Computed values

* rhombohedral BaSb2B2O7 in No. 155: MACE-MPA-0+D3(BJ) (machine-learned potential) formation energy per atom -2.3 eV/atom
* monoclinic CdRuO4 in No. 13: HSE06 computed lowest direct bandgap 1.28 eV